DFT results

r2SCAN meta-GGA run on InO6SbSr2 in P21/c finished: net moment per formula unit = 0.00 μB